Within DFT-r2SCAN, Pt9AuGa2 (P4/mmm) is found to have an energy of formation of -0.3 eV per atom.
trigonal Al1 Zn2 (P-3m1) was studied in DFT-PBEsol, where its energy of formation equals 0.0 eV per atom.
Within DFT-HSE06, tetragonal Pd1 Rh2 Ti3 (P4/mmm) (remark: doubtful: it includes the strain energy of another functional's geometry) is found to have an energy of formation of -0.8 eV per atom.
Within DFT-r2SCAN, monoclinic Fe1 Ni2 Se4 (C2/m) is found to have an energy of formation of -0.3 eV per atom.
Within r2SCAN+U, triclinic Cl8 Pu1 Sn2 Tl1 (P-1) is found to have an energy of formation of -1.6 eV per atom.
tetragonal Co1 Ga1 Mn1 (I4mm) was studied in RPA@PBEsol (remark: doubtful: it includes the strain energy of another functional's geometry), where its energy of formation equals -0.2 eV per atom.
Within r2SCAN+rVV10, monoclinic Ag1 As1 Ga2 (C2) is found to have an energy of formation of -0.2 eV per atom.
orthorhombic C1 Ge3 Si3 Sn1 (Amm2) was studied in mBEEF, where its energy of formation equals 0.5 eV per atom.
tetragonal Ir2 La1 Rh4 (I4/mmm) was studied in DFT-r2SCAN, where its energy of formation equals -0.3 eV per atom.
Within DFT-r2SCAN, trigonal Al4 Fe3 Mn2 (P-3m1) (remark: doubtful: it includes the strain energy of another functional's geometry) is found to have an energy of formation of -0.2 eV per atom.
Within r2SCAN+D3, alpha-ZrCr2 is found to have an energy of formation of 0.1 eV per atom.
Within DFT-r2SCAN, orthorhombic Ca1 Fe1 N3 (Cmcm) is found to have an energy of formation of -0.4 eV per atom.
trigonal Cr1 Ni3 Sb4 (P-3m1) was studied in DFT-r2SCAN, where its energy of formation equals -0.2 eV per atom.
Within BEEF-vdW, tetragonal Cd1 P2 Pb1 (I-42d) is found to have an energy of formation of 0.1 eV per atom.
tetragonal Cr1 Mn2 Ni9 (P4/mmm) was studied in DFT-r2SCAN, where its energy of formation equals -0.1 eV per atom.
Within r2SCAN+rVV10, cubic ordered In0.75Ga0.25P (P-43m) is found to have an energy of formation of -0.4 eV per atom.
LaRu4P12 (Im-3) was studied in r2SCAN0, where its energy of formation equals -0.9 eV per atom.
AuScW2O8 (P2/c) was studied in DFT-r2SCAN, where its energy of formation equals -2.2 eV per atom.
L21 Ru2NbAl was studied in DFT-r2SCAN, where its energy of formation equals -0.7 eV per atom.
orthorhombic In1 Sb9 Sr11 (Iba2) was studied in r2SCAN+rVV10, where its energy of formation equals -1.2 eV per atom.
WV3P4 (Pm) was studied in PET-OMat-S (machine-learned potential), where its energy of formation equals -0.7 eV per atom.
orthorhombic B4 O12 Si3 (Fdd2) was studied in r2SCAN+rVV10, where its energy of formation equals -2.7 eV per atom.
Within DFT-r2SCAN, tetragonal Ca1 Ga1 Si1 Zn2 (I4mm) is found to have an energy of formation of -0.4 eV per atom.
Sc4BBr5 (C2/m) was studied in DFT-r2SCAN, where its energy of formation equals -1.6 eV per atom.
monoclinic Mg2 N4 Sc1 Ta1 (P2/m) was studied in DFT-r2SCAN, where its energy of formation equals -1.5 eV per atom.
Within DFT-HSE06, orthorhombic calcium bromide is found to have an energy of formation of -2.2 eV per atom. Experimentally, CaBr2 (Pnnm) has a formation enthalpy of -682.8 kJ/mol.
Within DFT-r2SCAN, NASICON-type cesium zirconium phosphate is found to have an energy of formation of -3.0 eV per atom.
Ti8GaSb2 (C2/m) was studied in DFT-r2SCAN, where its energy of formation equals -0.4 eV per atom.
Within r2SCAN+rVV10, monoclinic Hg1 Ni1 Se2 (C2/m) is found to have an energy of formation of -0.3 eV per atom.
Within r2SCAN+U, cubic Cu1 F6 Fe1 (Fm-3m) is found to have an energy of formation of -2.1 eV per atom.
Within DFT-r2SCAN, tetragonal Fe6 In1 Sb1 (P4/mmm) is found to have an energy of formation of 0.1 eV per atom.
Within DFT-r2SCAN, monoclinic Pt4 Rh3 Ru2 (C2/m) is found to have an energy of formation of 0.0 eV per atom.